DFT results

Q: What does HSE06 give for diffusion of interstitial Ar in bulk 2H-WS$_2$ (net charge 0) (remark: r2SCAN's barrier changed by -0.38 eV from the smaller supercell to the larger, so it may not be converged in the cell's size)?
A: The migration barrier (within the (0 0 1) plane) is 1.58 eV.

Q: What does CCSD(T) embedded in RPA+ give for Br migration by the interstitial mechanism in SiC (3C, charge -1) (remark: The final single points moved r2SCAN's barrier by -0.14 eV, so it depends on the k-points, or on which electronic state a run finds; The program warned of gap_may_close; The region's orbitals weren't clearly set apart from the rest in both structures, so the two regions may not be alike; The program warned of embedding_orbital_count_uncertain and gap_may_close; this method missed its lab check)?
A: The migration barrier (in all three dimensions) is 1.18 eV.

Q: What does RPA+ on HSE06's orbitals give for vacancy-mediated Sr self-diffusion in tetragonal SrTiO$_3$ (doubly negative) (remark: In 80 sites r2SCAN's value is 4.21 eV, so it may not be converged with the cell's size; r2SCAN's value in the smaller cell, where this and the later corrections are taken, differs from the larger cell's by 0.23 eV; not checked against measurements)?
A: The migration barrier (one hop, over the shortest distance, 3.90 Å) is 4.13 eV.

Task: estimate the HSE06 result for Zn migration by the interstitial mechanism in Al2O3 (θ-phase, charge 0) (remark: this method missed its lab check).
Answer: migration barrier (along [0 1 0]) 0.43 eV

Task: estimate the r2SCAN result for H migration by the interstitial mechanism in Si (Fd-3m) (diamond-cubic, charge +1).
Answer: migration barrier (in all three dimensions) 0.48 eV

Q: What does HSE06 give for B migration by the interstitial mechanism in ZnS (zinc-blende, charge +3) (remark: this method missed its lab check)?
A: The migration barrier (in all three dimensions) is 1.30 eV.

Q: What does r2SCAN on a learned potential's paths give for vacancy-mediated Ca self-diffusion in bilayer ruthenate Ca$_3$Ru$_2$O$_7$ (path: the easiest)?
A: The migration barrier is 1.07 eV.

Task: estimate the r2SCAN result for diffusion of interstitial vanadium in zinc-blende GaAs (doubly positive, unpaired electrons: 3).
Answer: migration barrier (in all three dimensions) 1.44 eV

Task: estimate the HSE06 result for diffusion of interstitial Ge in zircon-type HfSiO$_4$ (net charge +4) (remark: r2SCAN's barrier changed by +0.46 eV from the smaller supercell to the larger, so it may not be converged in the cell's size).
Answer: migration barrier (along [0 0 1]) 1.25 eV

Task: estimate the CCSD(T) embedded in RPA+ result for diffusion of interstitial B in β-Si$_3$N$_4$ (singly positive) (remark: this method missed its lab check).
Answer: migration barrier (along [0 0 1]) 1.01 eV

Task: estimate the HSE06 on a learned potential's paths result for vacancy-mediated Se self-diffusion in paraguanajuatite (Bi$_2$Se$_3$) (ion charge: -2, path: the easiest).
Answer: migration barrier 1.11 eV

Task: estimate the HSE06 on a learned potential's paths result for vacancy-mediated Mg self-diffusion in MgZn$_2$TeO$_6$ (C2/c, monoclinic) (ion charge: 2, path: the easiest).
Answer: migration barrier 1.72 eV

Task: estimate the RPA+ on HSE06's orbitals result for Se-vacancy-assisted migration of Se-site Cl in zinc-blende ZnSe (singly positive) (remark: this method missed its lab check).
Answer: migration barrier (in all three dimensions) 2.41 eV

Q: What does RPA+ on HSE06's orbitals give for Co migration by the interstitial mechanism in AlN (wurtzite, charge +1, unpaired electrons: 2) (remark: this method missed its lab check)?
A: The migration barrier (within the (0 0 1) plane) is 1.68 eV.

Task: estimate the HSE06 result for diffusion of interstitial H in monoclinic ZrO$_2$ (singly negative) (remark: this method missed its lab check).
Answer: migration barrier (within the (1 0 0) plane) 1.50 eV

Task: estimate the r2SCAN result for Ni-vacancy-assisted migration of Ni-site vanadium in orthorhombic NiSi (remark: The search reached its limit of time before it had tried every likely hop, so a lower path is likelier than usual).
Answer: migration barrier (along [0 1 0]) 2.21 eV, top of the highest hop in which the guest moves 1.51 eV and upper bound on the migration barrier (in all three dimensions) 2.58 eV

Q: What does r2SCAN give for diffusion of interstitial N in zinc-blende ZnTe (singly negative) (remark: The final single points moved r2SCAN's barrier by +0.13 eV, so it depends on the k-points, or on which electronic state a run finds; this method missed its lab check)?
A: The migration barrier (in all three dimensions) is 0.80 eV.

Task: estimate the CCSD(T) embedded in RPA+ result for H migration by the interstitial mechanism in C (diamond-cubic, charge -1).
Answer: migration barrier (in all three dimensions) 2.30 eV

Q: What does r2SCAN give for diffusion of interstitial F in ordered crystalline InGaZnO$_4$ (singly negative)?
A: The migration barrier (along [0 1 0]) is 0.99 eV, the upper bound on the migration barrier (within the (0 0 1) plane) is 1.22 eV and the upper bound on the migration barrier (in all three dimensions) is 2.54 eV.

Task: estimate the r2SCAN result for N migration by the vacancy mechanism in SiO2 (P3221) (α-quartz, on O's site, paired with a vacancy of O, charge -1) (remark: At the highest saddle the closed shell isn't the lowest electronic state).
Answer: migration barrier (along [0 0 1]) 4.83 eV, top of the highest hop in which the guest moves 4.49 eV and upper bound on the migration barrier (in all three dimensions) 4.88 eV

Task: estimate the HSE06 result for diffusion of interstitial F in β-Ga$_2$O$_3$ (singly positive) (remark: The lowest form's or the saddle's largest moves, in the smaller cell and then in HSE06, add up to over 0.8 Å, so HSE06's value is less sure; At the highest saddle the closed shell isn't the lowest electronic state).
Answer: migration barrier (along [0 1 0]) 1.94 eV

Q: What does r2SCAN give for diffusion of interstitial B in rutile TiO$_2$ (triply positive) (remark: this method missed its lab check)?
A: The migration barrier (along [0 0 1]) is 0.67 eV.

Task: estimate the r2SCAN result for diffusion of interstitial Hf in zinc-blende GaP (net charge +4).
Answer: migration barrier (in all three dimensions) 2.31 eV